Sr₂CaRh (Cmcm) | r²SCAN+rVV10 | center-to-center distance between adjacent layers in the bulk: 6.73 Å | shortest distance between atoms in adjacent layers: 4.20 Å
HfBi₂ (Fmmm) | r²SCAN+rVV10 | center-to-center distance between adjacent layers in the bulk: 7.96 Å | shortest distance between atoms in adjacent layers: 4.11 Å